formula  symmetry  system  functional  remark  result  expt.
BaRhIn$_2$  Cmcm  -  DFT-r2SCAN  -  temperature coefficient of resistivity at 300 K 0.34 % per K; resistivity ρ at T = 77 K 6.3 uOhm cm; 8 nm wire resistivity at 300 K along the best of three axes 37 uOhm cm; 300 K current-weighted mean free path of conduction electrons 7.3 nm; Drude lifetime τ$_D$ at T = 300 K 11 fs; κ$_e$ (Wiedemann–Franz, 300 K) 24 W m-1 K-1  -
Ru$_2$WO$_7$  P2$_1$  -  r2SCAN+rVV10  -  V/N 10.9 A^3/atom  -
Nb2ZnC  P63/mmc  +2% biaxial strain in the (10-10) plane, other dimensions held  DFT-r2SCAN  -  lowest ω$_{opt}$(Γ) (< 0 if imaginary) 63.69 cm^-1  -
ScAgGa$_6$  Cmmm  -  DFT-r2SCAN  -  real dielectric function ε$_1$(633 nm) -25; Im(ε) at 633 nm 34  -
AlGaN$_2$(000$\bar{1}$)/Ta$_2$Si interface  -  -  r2SCAN with HSE06 band edges  this method failed its lab check  barrier height Φ$_{Bn}$ 1.43 eV; barrier height Φ$_{Bp}$ 2.75 eV  -
Zr$_2$PdGa  Amm2  -  DFT-r2SCAN  metallic, and in good metals electrons carry most of the heat  B/G 2.84; speed of sound (longitudinal) 4.96 km/s; shear wave velocity 2.43 km/s; Debye velocity 2.73 km/s; θ$_{Debye}$ 304 K; minimum lattice thermal conductivity κ$_{min}$ 0.76 W m-1 K-1  -
CaIn$_2$As  Amm2  -  r2SCAN+rVV10  -  ρλ along the worst axis 30.1 ×10⁻¹⁶ Ω m²  -
BeGeN$_2$  Pna2$_1$  $\mathrm{H_{i}}$, in the growth environment that most promotes this defect  r2SCAN with HSE06 band edges  -  defect formation energy at mid-gap 2.31 eV  -
AgCuAl$_2$Te$_4$  I$\bar{4}$  -  a model fitted to full electron-phonon transport (PBEsol, on bands fitted to HSE06's, with spin-orbit coupling)  -  peak directionally averaged thermoelectric power factor for electrons, predicted by a model fit to full matrix elements 12 μW/(cm K²)  -
calcium trifluoromethanesulfonate  R$\bar{3}$  -  r2SCAN+rVV10  -  Bader partial charge averaged over Ca sites 1.70 e; Bader partial charge averaged over C sites 1.90 e; Bader partial charge averaged over S sites 3.47 e; Bader partial charge averaged over O sites -1.41 e; Bader partial charge averaged over F sites -0.66 e  -
Sc$_2$CrF$_8$  C2/m  -  r2SCAN + spin-orbit coupling  -  orbital moment μ$_L$ of Cr for b-axis magnetisation -0.034 Bohr magnetons; m$_{orb}$(Cr) for M ∥ [0.48 0 1] -0.025 Bohr magnetons  -
Au$_3$P$_{11}$  Cm  -  HSE06 + spin-orbit coupling  -  S$_{undoped}$(600 K) with DOS scattering 806 μV/K; S$_{undoped}$(900 K) with DOS scattering 555 μV/K  -
F-43m GaSb(110) on Pnma GeS(100)  -  -  r2SCAN+rVV10 with HSE06 band edges  -  E$_v$(GaSb) - E$_v$(GeS) 0.46 eV; E$_c$(GaSb) - E$_c$(GeS) -0.61 eV  -
copper iron sulfide  I$\bar{4}$2d  -  revPBE+D3  D3 may have made this false  Fe spin moment 2.78 Bohr magnetons  ordered moment 3.8 μB (chalcopyrite, for Fe)
Hf$_2$NiIr  Fm$\bar{3}$m  -  r2SCAN-L  -  V/N 16.8 A^3/atom  -
KBr(110)/rhombohedral Al$_2$O$_3$(01$\bar{1}$2) heterojunction  -  -  r2SCAN+rVV10 with HSE06 band edges  -  E$_v$(KBr) - E$_v$(Al$_2$O$_3$) 0.728 eV; E$_c$(KBr) - E$_c$(Al$_2$O$_3$) -1.95 eV  -
Ba2GeS3F2  Pnma  -  DFT-r2SCAN  without LO-TO splitting  highest Γ-point phonon frequency 466 cm^-1  -
Dy$_2$Co$_3$Si$_5$  C2/c  -  DFT-r2SCAN  -  Bader partial charge averaged over Dy sites 1.56 e; Bader partial charge averaged over Co sites -0.76 e; Bader partial charge averaged over Si sites -0.17 e  -
MoCu  Amm2  -  DFT-PBEsol  -  EPC constant λ 0.665; electronic mean free path at T = 300 K 2.446 nm  -
Sr$_2$Pd$_4$Zn$_3$Ga  P$\bar{4}$m2  -  DFT-r2SCAN  -  bare Drude plasma energy 4.33 eV; lowest principal unscreened plasma frequency 3.32 eV; lowest-energy plasmon 10.93 eV; −Re(ε)/Im(ε) at a wavelength of 633 nm 0.89; percentage of solar radiation absorbed by an opaque slab 31 %; fraction of daylight transmitted by a 10-nm-thick film 36 %  -
Ru6Al5P  Immm  -  DFT-r2SCAN  -  E$_f$ -0.72 eV atom⁻¹  -
Li$_8$Sb$_2$Te  Immm  -  r2SCAN shifted to the HSE06 gap  -  refractive index n (λ → ∞) 2.71; high-frequency dielectric constant 7.35; index of refraction n for 589 nm light 3.08; Δn(λ → ∞) 0.071; birefringence at 589 nm 0.209; photon energy at which the direct absorption coefficient reaches 1 μm⁻¹ 2.22 eV  -
BaCuSi$_2$P$_3$  P2$_1$/m  (010) surface plane, SiP termination above SiP and, on the other side, BaCuP termination above SiP  DFT-r2SCAN  -  mean specific surface energy 0.79 J/m^2; azimuthally averaged mean surface stress (tensile > 0) 0.0 N/m  -
Rb$_2$H$_4$TeO$_6$  C2/c  -  r2SCAN+rVV10  -  energy separation ΔE to the next valence band 0.00 eV  -